Sr2CaInN (P4/mmm) was studied in MACE-MPA-0 (machine-learned potential), where its formation energy from the elements equals -0.53 eV atom⁻¹.
Within DFT (r2SCAN), Y₆CS₅ (C2/m) is found to have a Fermi-level DOS projected onto Y 4d orbitals (per eV per Y atom) of 0.58, a Fermi-level DOS projected onto C 2p orbitals (per eV per C atom) of 0.074 and a Fermi-level DOS projected onto S 3p orbitals (per eV per S atom) of 0.063.
AlCa₂F₇ (Pnma) was studied in hybrid DFT (HSE06), where its calculated band-gap energy equals 9.60 eV.
Within DFT (r2SCAN), ScFrO₂ (Pna2₁) is found to have a volume per atom of 21.9 A^3/atom.
Within DFT (r2SCAN), Ir₃Ca₂O₈ (C2/m) is found to have a C46 of -1.6 GPa.
CrFrN₂ (Fd3̄m) was studied in DFT (r2SCAN), where its Cr-projected spin moment magnitude from a calculation with spin-orbit coupling equals 1.02 μB, its N-projected spin moment magnitude from a calculation with spin-orbit coupling equals 0.16 μB and its net spin magnetic moment including spin–orbit interaction equals 1.00 μB per formula unit.
Within DFT (r2SCAN), Au₅AgMg₆ (Cmmm) is found to have a small-sphere absorption in water over the 400–700 nm range of 7.6 μm²/μm³ and a small-sphere absorption in water over the 700–1350 nm range of 2.2 μm²/μm³.
Nb₂K₃AsSe₁₁ (Cc) was studied in DFT (PBE), where its length of lattice vector a equals 15.226 Å, its lattice parameter b equals 13.482 Å, its c equals 10.042 Å and its lattice angle β equals 98.87 degrees.